DFT results

Bi₂SnO₆ (P312, #149), compare: mixture by LDA => computed LDA band gap 1.17 eV